{"formula": "ZnP2", "sg": "Pna21", "xc": "DFT-r2SCAN", "unit cell volume [Å³]": 235.9, "number of formula units Z": 4}